Computed values

crystal	symmetry	method	perceptual lightness L*	color coordinate a*	CIELAB b* (+ yellow, − blue)	chroma (C*ab)
Pt2CuAu	C2/m	r²SCAN	84	0.00	5	5
TiRh4Zn2In	P4/mmm	r²SCAN	79	0.00	-1	1
Mn2Ga2Si	P-3m1	r²SCAN	75	1	0.00	2
SrPt3Au9	C2/m	r²SCAN	79	0.00	3	3
SrMg3Pt	P21/m	r²SCAN	86	1	4	4
ScPd4Al3	R-3m	r²SCAN	76	-1	5	5
PaHSeI	R3m	r2SCAN+rVV10	57	0.00	-8	8
Sr2CaPt2	Immm	r²SCAN	71	5	7	9
ZnInSn2	P4/mmm	r²SCAN	95	0.00	0.00	0.00
CuPd5Se8	F-43m	r²SCAN	80	0.00	1	1
Zr6AlO	R-3	r²SCAN	78	1	3	3
Ag2AsTeS4	P1	r2SCAN+rVV10	59	-3	-2	3
FeNi3B2	Fmm2	r²SCAN	79	1	-1	1
NbW	Cmmm	r²SCAN	81	1	2	2
Ti2MoAl	P4/mmm	r²SCAN	79	0.00	2	2
YMg7	P-6m2	r²SCAN	91	0.00	7	7